Simulation summary

[r²SCAN] NiGaAl [F-43m]: ΔH_f = -0.40 eV per atom
[r2SCAN+U+rVV10] AgMn5I12 [C2/m]: ⟨V_Bader⟩(Ag) = 19.4 Å3, ⟨V_Bader⟩(Mn) = 13.4 Å3, ⟨V_Bader⟩(I) = 43.4 Å3
[r2SCAN with HSE06 band edges] cubic BaZrO3 [Pm-3m], missing Zr atom (v(Zr)): number of unpaired electrons in the +2 charge state = 0.00, number of unpaired electrons in the +1 charge state = 1, number of unpaired electrons in the 0 charge state = 0.00, number of unpaired electrons in the -4 charge state = 0.00
[r2SCAN+rVV10] InGaBi [I4mm]: average volume per atom = 25.3 Å³/atom